First-principles data

stannic sulfite (space group P21/c), H(i)
functional: r2SCAN with HSE06 band edges
emission width at 300 K (hole capture at charge -1): 0.72 eV

Rb3AgSe4 (space group Immm)
functional: r2SCAN+rVV10
calculated band gap: 0.00 eV

Li3La2CeS6 (space group C2/m)
functional: r2SCAN shifted to the HSE06 gap
refractive index at long wavelengths: 2.15
electronic permittivity: 4.63
refractive index at 589 nm: 2.22
birefringence at long wavelengths: 0.091
birefringence at 589 nm: 0.104
onset of direct absorption at 1 per μm: 2.93 eV

HfCuAu (space group P4/mmm)
functional: r2SCAN meta-GGA
electrons per atom (filled shells, Hf 5d): 3.2
band centre from the Fermi level (filled shells, Hf 5d): -3.15 eV
electrons per atom (filled shells, Cu 3d): 9.7
band centre from the Fermi level (filled shells, Cu 3d): -3.68 eV
electrons per atom (filled shells, Au 5d): 9.5
band centre from the Fermi level (filled shells, Au 5d): -5.96 eV